{"compound": "Cd2In6Na", "space_group": "P42/mnm, #136", "method": "r2SCAN+rVV10", "unit cell volume (18 atoms) [Å³]": 438.8}